First-principles data

r2SCAN gives cubic AgCu (Pm3̄m, cubic) (in the PdCu lattice) an average nearest-neighbor distance ⟨d_NN⟩ of 2.580 Å and an average nearest-neighbor distance at the 8-coordinate Ag site of 2.580 Å.

HSE06 predicts that trigonal Rb₂LiAlF₆ (P3̄m1, trigonal) (under biaxial strain of -3% in the (112̄0) plane, other dimensions fixed) has an average nearest-neighbor distance ⟨d_NN⟩ of 2.043 Å, a shortest bond length from Rb to its first coordination sphere of 2.923 Å and a longest Rb–neighbour distance in the first coordination sphere of 3.648 Å.

r2SCAN predicts that a tetragonal MoPt₅Cu₄(101) slab (P4/mmm, tetragonal) (10.9 Å slab) has an average nearest-neighbor distance ⟨d_NN⟩ of 2.539 Å, a slab thickness between the outermost nuclei of 10.63 Å and a shortest nearest-neighbor distance of 2.397 Å.

r2SCAN gives a trigonal La₂YO₃(101̄0) slab (P3̄m1, trigonal) (12.1 Å slab) an average nearest-neighbor distance ⟨d_NN⟩ of 2.367 Å, a slab thickness between the outermost nuclei of 11.20 Å and a shortest nearest-neighbor distance of 2.172 Å.

r2SCAN+D3(BJ) predicts that a sheet of orthorhombic TaMoSe₄ (Pmma, orthorhombic) (number of layers: 1) has an average nearest-neighbor distance ⟨d_NN⟩ of 2.553 Å, a thickness d from the bottommost to the topmost atom of 3.327 Å, an a of 3.390 Å and a b-axis lattice constant of 5.881 Å.

r2SCAN predicts that orthorhombic MgCdHfO₄ (Imma, orthorhombic) (in the MgZnHfO₄ lattice) has an average nearest-neighbor distance ⟨d_NN⟩ of 2.039 Å and an average nearest-neighbor distance at the 4-coordinate Cd site of 2.104 Å.

HSE06 gives the (110) surface of monoclinic calcium pyroniobate (Ca₂Nb₂O₇) (C2/m, monoclinic) (5.5 Å slab) an average nearest-neighbor distance ⟨d_NN⟩ of 1.912 Å, a slab thickness between the outermost nuclei of 4.540 Å and a shortest nearest-neighbor distance of 1.811 Å.

r2SCAN predicts that a tetragonal Au₅Zn₄Al(110) slab (P4/mmm, tetragonal) (6.7 Å slab) has an average nearest-neighbor distance ⟨d_NN⟩ of 2.680 Å, a slab thickness between the outermost nuclei of 5.099 Å and a shortest nearest-neighbor distance of 2.648 Å.